Calculated properties

Task: estimate the r2SCAN result for a self-trapped electron in SrCuInS3 (P21/m).
Answer: level position below the CBM 0.60 eV and structural distortion energy ΔE_dist 0.60 eV